Simulation summary

## NbPd4Ge in C2/c
r2SCAN results
energy above the ground-state hull: 93 meV/atom
atomisation energy per atom: 4.84 eV per atom
Fermi-level density of states: 0.55 per eV per atom
bare Sommerfeld coefficient: 7.80 mJ/(mol K²)
theoretical density: 10.76 g/cm³